r2SCAN meta-GGA predicts that trigonal ordered MgSe$_{0.5}$S$_{0.5}$ (P3m1, no. 156) has a one-dimensional r.m.s. amplitude of vibration of magnesium atoms at 0 K of 0.060 Å, a one-dimensional r.m.s. amplitude of vibration of selenium atoms at 0 K of 0.046 Å and a one-dimensional r.m.s. amplitude of vibration of sulfur atoms at 0 K of 0.055 Å.

r²SCAN+U predicts that Ba2CoTaO6 (Immm) has an electron m* (∥ b) of 1.5 m_0, a m$_{e}$* along a of 6.1 m_0 and a m$_{e}$* along c of 18 m_0.

HSE06 hybrid DFT predicts that monoclinic Ca$_{2}$Ga$_{4}$LaSi$_{4}$Y (C2/m, no. 12) has an E$_{form}$ of -0.6 eV per atom.

BEEF-vdW gives tetragonal Cr$_{2}$GeNi (P4/mmm, no. 123) a density of states N(E) averaged over approximately E$_{F}$ ± 0.2 eV of 0.801 states/eV per atom and an average v$_{F}$ of 3.154 10⁵ m/s.

r²SCAN + spin-orbit coupling predicts that Ga4GeSb2Se (I-42m) (remark: The undoped crystal's own electrons and holes change the coefficient by 10 μV/K or more up to 10¹⁹ per cm³ at 600 K and up to 10¹⁹ at 900 K, and the second set's often at heavier doping and lower temperature too. Those values, of which some even have their sign reversed, hang on the gap, and on giving electrons and holes the same relaxation time. r2SCAN usually makes a gap too narrow. HSE06 gives these bands a gap of 0.58 eV) has an undoped thermopower S at 300 K with relaxation time inversely proportional to the DOS of -348 μV/K, an undoped thermopower S at 600 K with relaxation time inversely proportional to the DOS of -182 μV/K and an undoped thermopower S at 900 K with relaxation time inversely proportional to the DOS of -141 μV/K.

r2SCAN meta-GGA gives orthorhombic AlIrSc (Pnma, no. 62) an Ir–Al nearest-neighbor distance of 2.52 Å and a Sc–Ir nearest-neighbor distance of 2.72 Å.

PBEsol+DMFT predicts that ScVTa2O8 (P2) (-3% biaxial strain in the (001) plane) has a highest long-lived on-site d-electron moment in the paramagnetic (PM) phase of 1.940 Bohr magnetons and a highest instantaneous on-site magnetic moment of the d electrons of 2.142 Bohr magnetons.

r2SCAN meta-GGA predicts that tetragonal CaIn$_{3}$Pd (I4mm, no. 107) has a Pd–In nearest-neighbor distance of 2.62 Å and a Ca–Pd nearest-neighbor distance of 3.33 Å.